We ran HSE06 on ZnAl2SnAs4 in #121 and found that its calculated band gap is 1.61 eV. We ran HSE06 on Sc3InN2 in P63/mmc and found that its calculated band gap including spin-orbit coupling is 0.00 eV. When the (010) surface plane of Na3La(O2)3 in #1 is calculated with r2SCAN (remark: may be polar), the specific surface energy is 0.63 J m-2. We ran r²SCAN+rVV10 with HSE06 band edges on a Bi-on-Te antisite defect (Bi_Te) in LaBi3Te6 in #11 (Wyck. 2e, frac. coords 0.12 0.25 0.48, defect's lowest-energy growth limit) and found that its formation energy at the VBM for charge state 0 is 0.96 eV and its formation energy at the VBM for charge state -1 is 0.97 eV.